DFT results

SrFeTiP3O12 (#161) by PBEsol+DMFT at 600 K => share of the density of states projected onto magnetic ions at the poorer edge of that gap 0.00 %